Computed values

[DFT (r2SCAN)] SmNiGe3 [Cmmm, #65]: electron–phonon coupling constant λ = 0.43, percentage of the electron-phonon coupling constant λ from the three lowest branches = 17 %, critical temperature for superconductivity with the 4f electrons treated as nonmagnetic = 0.39 K, Tc (anisotropic gap, no 4f moments) = 0.65 K, McMillan Tc neglecting 4f magnetic moments = 0.44 K, critical temperature Tc from the Allen–Dynes formula with the 4f electrons treated as nonmagnetic = 0.45 K
[DFT (r2SCAN)] BaPdAs [P-6m2, #187]: electron–phonon coupling constant λ = 0.49, percentage of the electron-phonon coupling constant λ from the three lowest branches = 50 %, critical temperature for superconductivity = 0.74 K, anisotropic Tc = 0.79 K, superconducting transition temperature from the McMillan formula = 0.83 K, Allen-Dynes superconducting critical temperature = 0.85 K
[DFT (r2SCAN)] Zr4SiN2 [Cmcm, #63]: electron–phonon coupling constant λ = 0.53, percentage of the electron-phonon coupling constant λ from the three lowest branches = 15 %, critical temperature for superconductivity = 2.4 K, anisotropic Tc = 2.6 K, superconducting transition temperature from the McMillan formula = 2.8 K, Allen-Dynes superconducting critical temperature = 2.8 K
[DFT (r2SCAN)] Rh2ZnIn [P4/mmm, #123]: electron–phonon coupling constant λ = 0.09, percentage of the electron-phonon coupling constant λ from the three lowest branches = 43 %, critical temperature for superconductivity = 0.00 K, anisotropic Tc = 0.00 K, renormalized Sommerfeld coefficient γ0(1 + λep) = 3.3 mJ/(K² mol of formula units), electronic density of states N(EF) for both spin directions = 0.32 per eV per atom
[DFT (r2SCAN)] LaPd2In [P63/mmc, #194]: electron–phonon coupling constant λ = 0.39, percentage of the electron-phonon coupling constant λ from the three lowest branches = 27 %, critical temperature for superconductivity = 0.14 K, anisotropic Tc = 0.15 K, superconducting transition temperature from the McMillan formula = 0.16 K, Allen-Dynes superconducting critical temperature = 0.16 K
[DFT (r2SCAN)] As3Se2 [R-3m, #166]: electron–phonon coupling constant λ = 0.51, percentage of the electron-phonon coupling constant λ from the three lowest branches = 46 %, critical temperature for superconductivity = 0.71 K, anisotropic Tc = 0.79 K, superconducting transition temperature from the McMillan formula = 0.88 K, Allen-Dynes superconducting critical temperature = 0.90 K
[PBEsol + SOC] LiCaSn [P-6m2]: electron–phonon coupling constant λ = 0.27, percentage of the electron-phonon coupling constant λ from the three lowest branches = 26 %, critical temperature for superconductivity = 0.00 K, anisotropic Tc = 0.00 K, renormalized Sommerfeld coefficient γ0(1 + λep) = 3.0 mJ/(K² mol of formula units), electronic density of states N(EF) for both spin directions = 0.34 per eV per atom
[DFT (r2SCAN)] DyPtAs [P63/mmc]: electron–phonon coupling constant λ = 0.33, percentage of the electron-phonon coupling constant λ from the three lowest branches = 32 %, critical temperature for superconductivity with the 4f electrons treated as nonmagnetic = 0.00 K, Tc (anisotropic gap, no 4f moments) = 0.00 K, renormalized Sommerfeld coefficient γ0(1 + λep) = 2.1 mJ/(K² mol of formula units), electronic density of states N(EF) for both spin directions = 0.22 per eV per atom
[DFT (r2SCAN)] ScNbB4 [Immm, #71]: electron–phonon coupling constant λ = 0.17, percentage of the electron-phonon coupling constant λ from the three lowest branches = 40 %, critical temperature for superconductivity = 0.00 K, anisotropic Tc = 0.00 K, renormalized Sommerfeld coefficient γ0(1 + λep) = 2.2 mJ/(K² mol of formula units), electronic density of states N(EF) for both spin directions = 0.13 per eV per atom
[PBEsol + SOC] rock-salt ScBi [Fm-3m]: electron–phonon coupling constant λ = 0.14, percentage of the electron-phonon coupling constant λ from the three lowest branches = 42 %, critical temperature for superconductivity = 0.00 K, anisotropic Tc = 0.00 K, renormalized Sommerfeld coefficient γ0(1 + λep) = 1.2 mJ/(K² mol of formula units), electronic density of states N(EF) for both spin directions = 0.23 per eV per atom
[DFT (r2SCAN)] TaNbC2 [P4/mmm, #123]: electron–phonon coupling constant λ = 0.98, percentage of the electron-phonon coupling constant λ from the three lowest branches = 44 %, critical temperature for superconductivity = 14 K, anisotropic Tc = 14 K, superconducting transition temperature from the McMillan formula = 15 K, Allen-Dynes superconducting critical temperature = 16 K
[DFT-PBEsol] Fe6GeSi [P4/mmm]: λep (minority spin) = 0.77, λtr (minority spin) = 0.76
[DFT (r2SCAN)] ullmannite-type PdSbTe: electron–phonon coupling constant λ = 0.34, percentage of the electron-phonon coupling constant λ from the three lowest branches = 15 %, critical temperature for superconductivity = 0.00 K, anisotropic Tc = 0.00 K, renormalized Sommerfeld coefficient γ0(1 + λep) = 4.0 mJ/(K² mol of formula units), electronic density of states N(EF) for both spin directions = 0.43 per eV per atom; vs measured: PdSbTe (phase not stated): superconducting temperature = 1.2 K
[DFT (r2SCAN)] NiCuSb2 [P-3m1]: electron–phonon coupling constant λ = 0.31, percentage of the electron-phonon coupling constant λ from the three lowest branches = 41 %, critical temperature for superconductivity = 0.00 K, anisotropic Tc = 0.00 K, renormalized Sommerfeld coefficient γ0(1 + λep) = 4.3 mJ/(K² mol of formula units), electronic density of states N(EF) for both spin directions = 0.35 per eV per atom
[DFT (r2SCAN)] ScRhSi [Pnma, #62]: electron–phonon coupling constant λ = 0.28, percentage of the electron-phonon coupling constant λ from the three lowest branches = 18 %, critical temperature for superconductivity = 0.00 K, anisotropic Tc = 0.00 K, renormalized Sommerfeld coefficient γ0(1 + λep) = 3.1 mJ/(K² mol of formula units), electronic density of states N(EF) for both spin directions = 0.34 per eV per atom
[DFT (r2SCAN)] Ni3PtSi4 [P21/m]: electron–phonon coupling constant λ = 0.29, percentage of the electron-phonon coupling constant λ from the three lowest branches = 16 %, critical temperature for superconductivity = 0.00 K, anisotropic Tc = 0.00 K, renormalized Sommerfeld coefficient γ0(1 + λep) = 6.6 mJ/(K² mol of formula units), electronic density of states N(EF) for both spin directions = 0.27 per eV per atom
[DFT (r2SCAN)] Heusler Cu2ZrAl: electron–phonon coupling constant λ = 0.38, percentage of the electron-phonon coupling constant λ from the three lowest branches = 61 %, critical temperature for superconductivity = 0.14 K, anisotropic Tc = 0.15 K, superconducting transition temperature from the McMillan formula = 0.16 K, Allen-Dynes superconducting critical temperature = 0.16 K
[DFT (r2SCAN)] alpha-Zr [P63/mmc]: electron–phonon coupling constant λ = 0.54, percentage of the electron-phonon coupling constant λ from the three lowest branches = 64 %, critical temperature for superconductivity = 1.4 K, anisotropic Tc = 1.5 K, superconducting transition temperature from the McMillan formula = 1.6 K, Allen-Dynes superconducting critical temperature = 1.6 K; vs measured: electron–phonon coupling constant = 0.41 (empirical value), superconducting temperature = 0.55 K (zero field)
[DFT (r2SCAN)] ErNi4Cd [F-43m]: electron–phonon coupling constant λ = 0.14, percentage of the electron-phonon coupling constant λ from the three lowest branches = 12 %, critical temperature for superconductivity with the 4f electrons treated as nonmagnetic = 0.00 K, Tc (anisotropic gap, no 4f moments) = 0.00 K, renormalized Sommerfeld coefficient γ0(1 + λep) = 10 mJ/(K² mol of formula units), electronic density of states N(EF) for both spin directions = 0.62 per eV per atom
[DFT (r2SCAN)] YScZn2Sn2 [P63/mmc, #194]: electron–phonon coupling constant λ = 0.12, percentage of the electron-phonon coupling constant λ from the three lowest branches = 11 %, critical temperature for superconductivity = 0.00 K, anisotropic Tc = 0.00 K, renormalized Sommerfeld coefficient γ0(1 + λep) = 2.5 mJ/(K² mol of formula units), electronic density of states N(EF) for both spin directions = 0.16 per eV per atom
[DFT (r2SCAN)] Ti3Se [Cmcm, #63]: electron–phonon coupling constant λ = 0.46, percentage of the electron-phonon coupling constant λ from the three lowest branches = 26 %, critical temperature for superconductivity = 0.94 K, anisotropic Tc = 1.1 K, superconducting transition temperature from the McMillan formula = 1.1 K, Allen-Dynes superconducting critical temperature = 1.1 K
[DFT (r2SCAN)] Ti4PdZn [P4/mmm, #123]: electron–phonon coupling constant λ = 0.41, percentage of the electron-phonon coupling constant λ from the three lowest branches = 34 %, critical temperature for superconductivity = 0.37 K, anisotropic Tc = 0.43 K, superconducting transition temperature from the McMillan formula = 0.44 K, Allen-Dynes superconducting critical temperature = 0.45 K
[DFT (r2SCAN)] La2Ru2Ga2C [C2/m, #12]: electron–phonon coupling constant λ = 0.45, percentage of the electron-phonon coupling constant λ from the three lowest branches = 36 %, critical temperature for superconductivity = 0.55 K, anisotropic Tc = 0.56 K, superconducting transition temperature from the McMillan formula = 0.65 K, Allen-Dynes superconducting critical temperature = 0.66 K
[DFT (r2SCAN)] Ir2ZnB2 [I4/mmm]: electron–phonon coupling constant λ = 0.11, percentage of the electron-phonon coupling constant λ from the three lowest branches = 42 %, critical temperature for superconductivity = 0.00 K, anisotropic Tc = 0.00 K, renormalized Sommerfeld coefficient γ0(1 + λep) = 1.6 mJ/(K² mol of formula units), electronic density of states N(EF) for both spin directions = 0.12 per eV per atom
[DFT (r2SCAN)] Zr3S [Cmcm, #63]: electron–phonon coupling constant λ = 0.41, percentage of the electron-phonon coupling constant λ from the three lowest branches = 23 %, critical temperature for superconductivity = 0.38 K, anisotropic Tc = 0.52 K, superconducting transition temperature from the McMillan formula = 0.43 K, Allen-Dynes superconducting critical temperature = 0.44 K
[PBEsol + SOC] CaBi [P63/mmc, #194]: electron–phonon coupling constant λ = 0.24, percentage of the electron-phonon coupling constant λ from the three lowest branches = 19 %, critical temperature for superconductivity = 0.00 K, anisotropic Tc = 0.00 K, renormalized Sommerfeld coefficient γ0(1 + λep) = 1.5 mJ/(K² mol of formula units), electronic density of states N(EF) for both spin directions = 0.25 per eV per atom
[DFT (r2SCAN)] SrMg2Ag [Cmcm, #63]: electron–phonon coupling constant λ = 0.29, percentage of the electron-phonon coupling constant λ from the three lowest branches = 20 %, critical temperature for superconductivity = 0.00 K, anisotropic Tc = 0.00 K, renormalized Sommerfeld coefficient γ0(1 + λep) = 6.7 mJ/(K² mol of formula units), electronic density of states N(EF) for both spin directions = 0.55 per eV per atom
[PBEsol + SOC] Sn4P3 [R-3m, #166]: electron–phonon coupling constant λ = 0.43, percentage of the electron-phonon coupling constant λ from the three lowest branches = 11 %, critical temperature for superconductivity = 0.48 K, anisotropic Tc = 0.49 K, superconducting transition temperature from the McMillan formula = 0.58 K, Allen-Dynes superconducting critical temperature = 0.59 K
[DFT-PBEsol] L12 Ni3Cu: λep (minority spin) = 0.21, λtr (minority spin) = 0.22
[PBEsol + SOC] Bi4InSe7 [P-3m1]: electron–phonon coupling constant λ = 3.18, percentage of the electron-phonon coupling constant λ from the three lowest branches = 17 %, critical temperature for superconductivity = 18 K, anisotropic Tc = 19 K, superconducting transition temperature from the McMillan formula = 14 K, Allen-Dynes superconducting critical temperature = 18 K
[DFT (r2SCAN)] D022 TaAl3: electron–phonon coupling constant λ = 0.13, percentage of the electron-phonon coupling constant λ from the three lowest branches = 17 %, critical temperature for superconductivity = 0.00 K, anisotropic Tc = 0.00 K, renormalized Sommerfeld coefficient γ0(1 + λep) = 2.4 mJ/(K² mol of formula units), electronic density of states N(EF) for both spin directions = 0.23 per eV per atom
[DFT (r2SCAN)] Sr2Pb3 [P4/mbm, #127]: electron–phonon coupling constant λ = 0.78, percentage of the electron-phonon coupling constant λ from the three lowest branches = 36 %, critical temperature for superconductivity = 2.0 K, anisotropic Tc = 2.1 K, superconducting transition temperature from the McMillan formula = 2.2 K, Allen-Dynes superconducting critical temperature = 2.3 K